DFT results

| formula | symmetry | case | method | result |
|---|---|---|---|---|
| Pd2In | Pnma | - | DFT (r2SCAN) | Pd RMS displacement per axis at 298 K 0.091 Å; In RMS displacement per axis at 298 K 0.087 Å |
| ScTeS | No. 71 | - | DFT (r2SCAN) | total magnetic moment per atom 0.0 Bohr magnetons per atom |
| LiNaKAs | No. 186 | - | hybrid DFT (HSE06) | calculated energy band gap 0.6 eV |
| diamond cubic Si | Fd-3m | As on Si's site next to interstitial F | hybrid DFT (HSE06) | (2+/0) level relative to the valence band maximum 0.26 eV; (2+/0) level's depth below the conduction band minimum 0.89 eV |